Simulation summary

Ti$_{3}$ZrN$_{4}$ (P$\bar{6}$m2) by r2SCAN → calculated energy band gap 0.00 eV
KSi$_{2}$O$_{4}$Cl (R$\bar{3}$m) by r2SCAN+rVV10 → ρ$_{calc}$ 2.02 g/cm3, energy above the lowest-energy combination of other phases 74 meV/atom, energy of cohesion 5.70 eV/atom
Pt$_{2}$Si (I4/mmm), shear strain of +2.25% between the [100] and [001] directions by PBEsol → softest optical mode frequency at q = 0 (negative if unstable) 137.3 cm^-1, λ$_{ep}$ 0.264, electron mean free path at room temperature 35.97 nm
CaMgSi$_{2}$N$_{4}$ (I$\bar{4}$), wavelength: 1064 by at 1064 nm, r2SCAN carried to HSE06's gap by Miller's rule → effective nonlinear optical coefficient at 1064 nm maximized over phase-matching directions 0.00 pm/V, phase-matched figure of merit d_eff²/n³ at 1064 nm 0.00 pm²/V², powder d$_{eff}$ (λ = 1064 nm) 1.96 pm/V, largest nonlinear optical coefficient d at 1064 nm with all waves polarised in the same direction 2.67 pm/V
1T-TiSeS (P3m1) by r2SCAN+rVV10 → calculated energy band gap 0.00 eV
CrSeF (Cm) by PBE → net magnetic moment μ 1.00 μB per atom
YbF2 (Fm-3m) by HSE06 → calculated direct gap E$_{g}$^dir 2.02 eV
cesium rubidium potassium arsenide (CsRbKAs₇) (P1) by r2SCAN → ρ$_{calc}$ 3.47 g/cm3, energy above the lowest-energy combination of other phases 30 meV/atom, energy of cohesion 2.68 eV/atom